First-principles data

Crystal & Symmetry & Case & measured & Method & Result \\
\hline
Au2 P4 Pb3 Zn2 & P-3m1 & [11-20]–[0001] shear strain: +3.6% & - & r²SCAN & reflectance (589 nm) 52.40 %; refractive index n (λ = 589 nm) 4.365; k (589 nm) 2.810; refractive index n (λ = 193 nm) 1.095; k (193 nm) 2.059 \\
In2 O4 Si1 Zn1 & C2/m & +4.5% biaxial strain in (001), no Poisson relaxation & - & PBEsol & reflectance (589 nm) 48.99 %; refractive index n (λ = 589 nm) 2.253; k (589 nm) 2.662; refractive index n (λ = 193 nm) 1.568; k (193 nm) 0.889 \\
BaRhO3 & P63/mmc & - & - & r²SCAN & reflectance (589 nm) 17.76 %; refractive index n (λ = 589 nm) 2.445; refractive index n (λ = 193 nm) 1.418 \\
As2 B5 N3 & Imm2 & in the B5N3P2 lattice & - & r²SCAN & reflectance (589 nm) 20.46 %; k (589 nm) 0.073; refractive index n (λ = 193 nm) 3.404; k (193 nm) 1.287 \\
Cd2 N4 Nb1 W1 & P-6m2 & - & - & TPSS & reflectance (589 nm) 33.28 %; refractive index n (λ = 589 nm) 3.271; k (589 nm) 1.169; refractive index n (λ = 193 nm) 2.229; k (193 nm) 2.416 \\
Hf2IrSi2 & P4/mbm & - & - & PBEsol & reflectance (589 nm) 49.64 %; refractive index n (λ = 589 nm) 4.526; refractive index n (λ = 193 nm) 2.407; k (193 nm) 2.530 \\
Nb1 Pd1 & P2/m & - & - & r²SCAN & reflectance (589 nm) 62.77 %; refractive index n (λ = 589 nm) 2.792; k (589 nm) 3.952; refractive index n (λ = 193 nm) 1.280; k (193 nm) 2.491 \\
SnSe2 & Pbcn & - & SnSe2 (P-3m1): refractive index 3.26 (at 589 nm, middle principal value) & PBEsol & reflectance (589 nm) 43.75 %; refractive index n (λ = 193 nm) 0.921; k (193 nm) 1.843 \\
Rh2 Ru1 Ti3 & P4/mmm & - & - & PBEsol & reflectance (589 nm) 50.18 %; refractive index n (λ = 193 nm) 0.898; k (193 nm) 2.670 \\
Nb2Pt & I4/mcm & - & - & WC & reflectance (589 nm) 59.79 %; refractive index n (λ = 589 nm) 3.537; k (589 nm) 3.821; refractive index n (λ = 193 nm) 1.465; k (193 nm) 2.113 \\
CaMgGe & P-62m & +2.4% uniaxial strain along [0001] & - & LDA & reflectance (589 nm) 59.70 %; refractive index n (λ = 589 nm) 4.218; k (589 nm) 3.826; refractive index n (λ = 193 nm) 0.789; k (193 nm) 1.832 \\
In1 Mn1 Pt6 & P4/mmm & [110]–[001] shear strain: +5.4% & - & r2SCAN-L & reflectance (589 nm) 63.38 %; refractive index n (λ = 589 nm) 3.542; k (589 nm) 4.249; refractive index n (λ = 193 nm) 1.594; k (193 nm) 1.796 \\
Al2 B6 N5 P3 & P3m1 & uniaxial strain ε = -1% along [1-100] & - & PBEsol & reflectance (589 nm) 23.23 %; refractive index n (λ = 589 nm) 2.860; k (589 nm) 0.047; refractive index n (λ = 193 nm) 3.009; k (193 nm) 1.527 \\
VNi2Si & P21/m & at 15 GPa & - & PBEsol & reflectance (589 nm) 58.16 %; refractive index n (λ = 589 nm) 3.704; k (589 nm) 3.644; refractive index n (λ = 193 nm) 1.786; k (193 nm) 2.006 \\
As1 Pb1 Pd5 & P4/mmm & - & - & r2SCAN+rVV10 & reflectance (589 nm) 62.95 %; refractive index n (λ = 589 nm) 2.818; k (589 nm) 3.981; refractive index n (λ = 193 nm) 1.588; k (193 nm) 1.730 \\
Ti1 W1 & Pm-3m & - & - & PBEsol & reflectance (589 nm) 49.13 %; k (589 nm) 2.755; refractive index n (λ = 193 nm) 0.904; k (193 nm) 2.762 \\